{"formula": "glassy (SiO2)0.71(Li2O)0.213(Y2O3)0.077", "xc": "r2SCAN+rVV10", "remark": "a learned potential made the glass; this method failed its lab check; its conductivities tend to be low", "Allen-Feldman thermal conductivity at 600 K [W/(m K)]": 1.04}
{"formula": "amorphous HfO2/GaSb stack", "xc": "r²SCAN", "remark": "a learned potential made the glass; this method failed its lab check", "mass density of the insulator [g/cc]": 8.912, "gate dielectric optical permittivity ε_opt": 4.128}